DFT results

formula  symmetry  method  largest ω_LO among the polar modes [cm⁻¹]
BaPdF5  P-1, triclinic  DFT-r2SCAN  621